DFT results

monoclinic PtP₂O₇ [#14] by DFT-r2SCAN → energy above hull 0.0 meV/atom, cohesive energy 5.00 eV/atom, density 5.02 g/cm³, formation energy with spin-orbit coupling -1.783 eV/atom [measured: PtP2O7 (phase not stated): density = 4.85 g/cm³]
monoclinic C₅H₄O₂N₂ [#4] by r2SCAN+rVV10 → energy above hull 244 meV/atom, cohesive energy 5.14 eV/atom, density 1.70 g/cm³
orthorhombic Cs₄ZnBi₂ [#20] by r2SCAN+rVV10 → energy above hull 0.0 meV/atom, cohesive energy 1.94 eV/atom, density 4.93 g/cm³, formation energy with spin-orbit coupling -0.518 eV/atom
SmBr3 [Cmcm] by r2SCAN+rVV10 (remark: 4f levels left out) → energy above hull 0.0 meV/atom, density 5.56 g/cm³ [measured: density = 5.4 g/cm³ (rhombic)]
Sr2SBr2 [P-3m1] by r2SCAN+rVV10 → energy above hull 49 meV/atom, cohesive energy 4.39 eV/atom, density 3.77 g/cm³
FrPt2S3 [R-3m] by r2SCAN+rVV10 → energy above hull 0.0 meV/atom, density 7.59 g/cm³, formation energy with spin-orbit coupling -0.788 eV/atom
orthorhombic RbMgInF₆ [#74] by DFT-r2SCAN → energy above hull 17 meV/atom, cohesive energy 4.35 eV/atom, density 3.75 g/cm³
orthorhombic LaScC [#59] by r2SCAN+rVV10 → energy above hull 50 meV/atom, cohesive energy 5.78 eV/atom, density 4.71 g/cm³
C14H16N2S2 [P21/c] by r2SCAN+rVV10 → energy above hull 200 meV/atom, cohesive energy 4.74 eV/atom, density 1.44 g/cm³
trigonal SrBiRuO₆ [#163] by DFT-r2SCAN → energy above hull 18 meV/atom, cohesive energy 4.62 eV/atom, density 6.10 g/cm³, formation energy with spin-orbit coupling -1.521 eV/atom
trigonal Mn₂PdO₆ [#162] by r2SCAN+U+rVV10 → energy above hull 78 meV/atom, density 5.36 g/cm³
monoclinic Pb₂CdO₂F₂ [#12] by r2SCAN+rVV10 → energy above hull 28 meV/atom, cohesive energy 3.97 eV/atom, density 8.13 g/cm³, formation energy with spin-orbit coupling -1.746 eV/atom